Computed values

With r²SCAN, we obtain for CaNi<sub>2</sub>Cu<sub>10</sub> (space group #69) an electric field gradient V<sub>zz</sub> at Ca of -0.75 ×10²¹ V/m², a (V<sub>xx</sub> − V<sub>yy</sub>)/V<sub>zz</sub> at the Ca site of 0.10, an absolute value of the nuclear quadrupole coupling constant of calcium of 0.743 MHz, a maximum calcium nuclear quadrupole resonance (NQR) frequency of 0.159 MHz, an electric field gradient V<sub>zz</sub> at Ni of -1.86 ×10²¹ V/m² and a (V<sub>xx</sub> − V<sub>yy</sub>)/V<sub>zz</sub> at the Ni site of 0.76. With r²SCAN, we obtain for Sc<sub>6</sub>RuAl (space group #139) a volume per atom of 21.6 Å³/atom. Calculations on the K<sub>2</sub>VTe<sub>3</sub>O<sub>12</sub>(01-15) surface (space group #166) with r²SCAN yield a surface formation energy of 0.77 J m⁻². With HSE06+BSE, we obtain for BCl<sub>3</sub> (space group #176) (at 2 GPa) a binding energy of the first direct exciton of 2.886 eV, an energy of the first bright exciton of 5.009 eV and a BSE refractive index at 589 nm of 1.835.